{"compound": "chalcopyrite GaCuTe2", "method": "DFT-PBEsol", "lowest zone-center optical phonon frequency (negative if imaginary) [1/cm]": 55.00, "direction-averaged CLTE at 300 K [×10⁻⁶ K⁻¹]": 8.141, "thermodynamic Grüneisen parameter γth at 300 K": 0.919, "constant-pressure heat capacity (Cp) at 300 K [J/(mol K)]": 96.48, "S at 298.15 K [J/(mol K)]": 161.08, "measured": "linear thermal expansion coefficient = 6.9 10⁻⁶/K"}
{"compound": "2H-Ge", "method": "DFT-PBEsol", "S at 298.15 K [J/(mol K)]": 32.47, "measured": "Ge (cubic, Fd-3m): standard entropy = 31 J/(mol K)"}